Computed values

Q: What does r²SCAN+rVV10 with HSE06 band edges give for Pm-3m ScPd3(100) on P4/nmm LaCuOSe(102) (remark: this method failed a lab check: a barrier's change between two metals on one substrate)?
A: The n-type barrier height is 1.29 eV and the p-type barrier height is 1.33 eV.